Calculated properties

Bi<sub>6</sub>WO<sub>12</sub> (bismuth tungsten oxide) in R-3, chlorine incorporated on the oxygen sublattice (Cl<sub>O</sub>), at (0.04, 0.17, 0.88), Wyckoff 18f
functional: r²SCAN+rVV10 with HSE06 band edges
remark: further charges may be stable
emission bandwidth at 300 K for hole capture by a center of charge 0: 0.57 eV

B-tantalum pentoxide, indium incorporated on the tantalum sublattice (In<sub>Ta</sub>)
functional: DD-RSH-CAM
remark: further charges may be stable
FWHM at 300 K of the luminescence from electron capture by a centre of charge -1: 0.83 eV

bismuthyl nitrate in Pcca, chlorine incorporated on the oxygen sublattice (Cl<sub>O</sub>), Wyckoff 4c, x = 0, y = 0.51, z = 0.25
functional: r²SCAN+rVV10 with HSE06 band edges
remark: further charges may be stable
emission bandwidth at 300 K for hole capture by a center of charge -1: 0.67 eV

BaMo4O8(PO4)2 in I-42m, Nb on Mo's site
functional: r²SCAN with HSE06 band edges
emission bandwidth at 300 K for hole capture by a center of charge -1: 0.67 eV

Bi<sub>2</sub>TeS<sub>2</sub> in R3m, sulfur-on-bismuth antisite (S<sub>Bi</sub>), Wyckoff position 3a (0, 0, 0)
functional: r²SCAN+rVV10 with HSE06 band edges
emission bandwidth at 300 K for hole capture by a center of charge 0: 0.32 eV

antifluorite sodium selenide, arsenic incorporated on the selenium sublattice (As<sub>Se</sub>)
functional: r²SCAN+rVV10 with HSE06 band edges
emission bandwidth at 300 K for hole capture by a center of charge -1: 0.39 eV

H-type lanthanum disilicate in P-1, zirconium incorporated on the lanthanum sublattice (Zr<sub>La</sub>), Wyck. 2i, x/a = 0.24, y/b = 0.72, z/c = 0.35
functional: HSE
emission bandwidth at 300 K for hole capture by a center of charge 0: 0.77 eV

Ag2CdSnS4 in Pc, Cr on Sn's site
functional: r²SCAN+rVV10 with HSE06 band edges
FWHM at 300 K of the luminescence from electron capture by a centre of charge +1: 0.23 eV

Ba<sub>2</sub>TiSnO<sub>6</sub> (barium titanium tin oxide) in Fm-3m, hydrogen interstitial (H<sub>i</sub>)
functional: r²SCAN with HSE06 band edges
remark: further charges may be stable
emission bandwidth at 300 K for hole capture by a center of charge 0: 0.66 eV

scheelite-type strontium chromate, thulium incorporated on the strontium sublattice (Tm<sub>Sr</sub>)
functional: r²SCAN with HSE06 band edges
remark: further charges may be stable
emission bandwidth at 300 K for hole capture by a center of charge 0: 0.65 eV

Ba<sub>3</sub>SnP<sub>3</sub> (barium tin phosphide) in P2<sub>1</sub>/c, vacancy on the tin sublattice (V<sub>Sn</sub>)
functional: r²SCAN+rVV10 with HSE06 band edges
remark: further charges may be stable
emission bandwidth at 300 K for hole capture by a center of charge -3: 0.29 eV

rhombohedral LaGaO3 in R-3c, Mg on Ga's site
functional: r²SCAN with HSE06 band edges
FWHM at 300 K of the luminescence from electron capture by a centre of charge 0: 0.62 eV

Ga<sub>4</sub>TiO<sub>8</sub> (gallium titanium oxide) in C2/m, silicon incorporated on the gallium sublattice (Si<sub>Ga</sub>), Wyck. 4i, x/a = 0.46, y/b = 0, z/c = 0.29
functional: r²SCAN with HSE06 band edges
remark: further charges may be stable
emission bandwidth at 300 K for hole capture by a center of charge 0: 0.65 eV

DyPSe3S in P-1, Se vacancy, site 2i at 0.07 0.04 0.73
functional: r²SCAN+rVV10 with HSE06 band edges
remark: further charges may be stable
FWHM at 300 K of the luminescence from electron capture by a centre of charge +1: 0.41 eV

NaDySe2 in R-3m, Se vacancy
functional: r²SCAN+rVV10 with HSE06 band edges
remark: further charges may be stable
emission bandwidth at 300 K for hole capture by a center of charge +1: 0.41 eV

silver zinc tin sulfide in I-4, vacancy on the sulfur sublattice (V<sub>S</sub>)
functional: r²SCAN with HSE06 band edges
remark: further charges may be stable
FWHM at 300 K of the luminescence from electron capture by a centre of charge +2: 0.37 eV